DFT results

When Pu2MgGe2 (P4/mbm) is calculated with r²SCAN, the mean atomic volume is 23.2 Å³ per atom.
When Pm-3n W(110) on Pm-3m HfIr3(110) is calculated with r2SCAN+rVV10, the interface separation energy is 6.32 J/m2, the shortest distance across the interface is 2.53 Å and the Φ(film) − Φ(substrate) is -0.0557 eV.
When Sr₃PbTe₄ (R3̄m, rhombohedral) is calculated with HSE, the calculated min. direct gap is 2.32 eV.
When Ba₅Au₄In (P4/mmm, tetragonal) is calculated with r²SCAN, the bare plasma frequency ωpl is 3.84 eV, the r.m.s. Fermi speed is 4.81 ×10⁵ m/s, the product of electrical resistivity ρ and carrier mean free path λ is 17.8 ×10⁻¹⁶ Ω m², the minimum unscreened plasma frequency is 3.22 eV, the maximum plasma energy ħω_p is 4.12 eV and the resistivity–mean free path product along the best axis is 15.1 ×10⁻¹⁶ Ω m².
We ran GGA-PBEsol on ZrNbMoCu (F-43m) (remark: without LO-TO splitting) and found that its highest-frequency Γ mode without LO–TO splitting is 213 cm^-1.
When Zr₆TiAs₂ (P6̄2m, hexagonal) is calculated with r²SCAN, the Zr-4d N(EF) per eV per Zr atom is 0.60, the Ti-3d N(EF) per eV per Ti atom is 0.55, the As-4s N(EF) per eV per As atom is 0.004 and the As-4p N(EF) per eV per As atom is 0.070.
We ran HSE on ordered CsSn₀.₅Ge₀.₅FBr₂ (Pm, monoclinic) (remark: doubtful: the cell and its end members may not have kept one structure) and found that its mixing energy relative to CsSnFBr₂ and CsGeFBr₂ in the P21/m structure is 2.280 meV atom⁻¹.
We ran MACE-MPA-0 (machine-learned potential) on Hf₃Zr₂ScCoBi₂ (Ama2, orthorhombic) and found that its formation energy from the elements is -0.33 eV/atom.
We ran r²SCAN on Ba₂AlSnP (P2₁/m, monoclinic) and found that its mean atomic volume is 35.4 Å³ per atom.
We ran r²SCAN on K4Mg3H10 (I4/mmm) and found that its distance between the nearest magnesium and hydrogen atoms is 1.99 Å and its distance between the nearest potassium and hydrogen atoms is 2.79 Å.
When MgNiZn₂ (I4/mmm, tetragonal) is calculated with r²SCAN, the formation energy from the elements is -0.16 eV/atom.
We ran r²SCAN on Ca₄PdZn₃ (Pmm2, orthorhombic) (remark: metallic, and in good metals electrons carry most of the heat) and found that its bulk/shear modulus ratio is 2.13, its longitudinal elastic wave velocity (vl) is 4.03 km/s, its shear wave velocity is 2.16 km/s, its Debye sound velocity vD is 2.42 km/s, its Debye temperature (ΘD) is 245 K and its minimal lattice thermal conductivity (k_min) is 0.54 W/m-K.
We ran r2SCAN + spin-orbit coupling on free carriers (electrons) in B-V₂O₅ (C2/c, monoclinic) and found that its Seebeck coefficient (1e+18 cm⁻³ doping, 600 K) is -719 μV/K, its Seebeck coefficient (1e+19 cm⁻³ doping, 600 K) is -521 μV/K, its Seebeck coefficient (1e+20 cm⁻³ doping, 600 K) is -324 μV/K and its Seebeck coefficient (1e+21 cm⁻³ doping, 600 K) is -137 μV/K.
When CrRhSnO₆ (P4₂nm, tetragonal) is calculated with r2SCAN+U, the Cr 3d PDOS per atom integrated over occupied states is 4.0, the occupied Cr 3d band center relative to the Fermi level is -3.07 eV, the Rh 4d PDOS per atom integrated over occupied states is 6.9, the occupied Rh 4d band center relative to the Fermi level is -3.64 eV, the Sn 5s PDOS per atom integrated over occupied states is 0.6 and the occupied Sn 5s band center relative to the Fermi level is -7.26 eV.
In the lab, unstrained SnS2 (hexagonal, P-3m1) shows a band gap of 2.22 eV (300 K). When 2H-SnS₂ (P3̄m1, trigonal) (+0.8% uniaxial strain along [11-20]) is calculated with vdW-DF2, the calculated E_gap is 0.43 eV.
When TlScF₆ (R3̄, rhombohedral) (+2.4% uniaxial strain along [0001]) is calculated with r²SCAN, the lowest optical-branch frequency at the BZ center (negative for an imaginary mode) is 102.1 cm^-1, the relative permittivity εr (electronic contribution, averaged over directions) is 2.469, the static refractive index n(0) averaged over directions is 1.571 and the birefringence (ne − no) is 0.046.
When Pd₅AgP (P4/mmm, tetragonal) is calculated with r²SCAN, the ρ (I ∥ a) at 300 K is 9.1 uOhm cm and the ρ (I ∥ c) at 300 K is 11 uOhm cm.
When Sr4Sb6O19 (I23) is calculated with r²SCAN, the ΔE_hull is 32 meV atom⁻¹, the cohesive energy is 4.78 eV/atom, the mass density is 5.57 g cm⁻³ and the ΔEf with SOC is -2.137 eV/atom.
We ran r²SCAN on Sr₃Au₇Ge₄ (Imm2, orthorhombic) and found that its maximum ρλ over the transport axes is 36.6 ×10⁻¹⁶ Ω m².
We ran SOGGA on Sr₂FeZnO₆ (Fm3̄m, cubic) (remark: doubtful: it includes the strain energy of another functional's geometry) and found that its formation energy from the elements is -1.88 eV/atom.
We ran HSE on a V_In center in Ba₂InTaO₆ (Fm3̄m, cubic) and found that its (+3/+2) triple donor level below the conduction band is 4.87 eV.
We ran HSE on Ba₃MnMo₂O₉ (C2, monoclinic) and found that its calculated E_gap is 0.88 eV.
We ran HSE on Fr₃Pt₂O₄ (Cmcm, orthorhombic) and found that its max abs(m) in Pt atomic spheres is 0.29 Bohr magnetons and its max abs(m) in O atomic spheres is 0.18 Bohr magnetons.
We ran r²SCAN on HgZnS2 (Pmn21) and found that its formation energy from the elements is -0.60 eV/atom.